Calculated properties

r2SCAN predicts that Fe3Ni2B4 (Immm) has a magnetization M of 0.00 μB per atom.

r2SCAN predicts that PdH (P63mc) has a magnetization M of 0.00 μB per atom.

r²SCAN+rVV10 gives Tl2HfSnSe4 (C2/c) a magnetization M of 0.00 μB per atom.

PBE predicts that ScZr3Cd4 (Im-3m) has a magnetization M of 0.00 μB per atom.

PBE predicts that V7B10P2 (P-6m2) has a magnetization M of 0.00 μB per atom.

r2SCAN predicts that Pd4CuGaAs (P4/mmm) has a magnetization M of 0.00 μB per atom.

PBE gives BaMnFe2O6 (C2/m) a magnetization M of 0.30 μB per atom.

PBE predicts that LaCo2B2 (I4/mmm) has a magnetization M of 0.00 μB per atom.

r2SCAN gives NbIn9 (P4/nmm) a magnetization M of 0.00 μB per atom.

r²SCAN+rVV10 gives Li2AlB2 (R-3m) a magnetization M of 0.00 μB per atom.

r2SCAN predicts that monoclinic CrS has a magnetization M of 0.00 μB per atom.

r²SCAN+rVV10 predicts that Sc2Bi (P4/nmm) (remark: the magnetic order is undecided) has a magnetization M of 0.15 μB per atom.